When amorphous Fe0.67Ni0.05Si0.1P0.18 is calculated with r2SCAN (remark: a learned potential made the glass), the vibrational entropy at 300 K is 3.31 k_B per atom and the zero-point vibrational energy is 41.9 meV atom⁻¹. We ran r2SCAN+rVV10 on amorphous Sn0.56In0.24Si0.12W0.08O1.96 (remark: a learned potential made the glass) and found that its vibrational entropy at 300 K is 2.39 k_B per atom and its zero-point vibrational energy is 72.1 meV atom⁻¹.